r2SCAN+D3(BJ) predicts that HfRuI₆ (hafnium ruthenium iodide) [P3̄1m, No. 162] (biaxially strained by +1.5% in the (0001) plane, cell otherwise fixed) (remark: without LO-TO splitting) has a highest zone-center phonon of 198 cm⁻¹.
PBEsol predicts that the La-Pd-Ga-Sn compound LaPdGaSn [R3m, No. 160] (remark: without LO-TO splitting) has a highest zone-center phonon of 186 cm⁻¹.
r²SCAN predicts that BiOSe [I4/mmm, No. 139] (remark: without LO-TO splitting) has a highest zone-center phonon of 398 cm⁻¹.
HSEsol predicts that the La-In compound La₃In₂ [I4/mmm, No. 139] (remark: without LO-TO splitting) has a highest zone-center phonon of 110 cm⁻¹.
r2SCAN+U gives FeOF [Pnma, No. 62] (remark: without LO-TO splitting) a highest zone-center phonon of 765 cm⁻¹.
PET-OMat-S (machine-learned potential) predicts that the Mn-Co-Zn compound Mn₂CoZn [P4mm, No. 99] (ε_biax = -0.75% in the (100) plane) (remark: without LO-TO splitting) has a highest zone-center phonon of 243 cm⁻¹.
PBEsol gives Zn₂GaBiO₆ (zinc gallium bismuth oxide) [R3, No. 146] (remark: without LO-TO splitting) a highest zone-center phonon of 607 cm⁻¹.
MACE-MPA-0 (machine-learned potential) predicts that SnSi₅ (tin silicide) [Fmm2, No. 42] (remark: without LO-TO splitting) has a highest zone-center phonon of 393 cm⁻¹.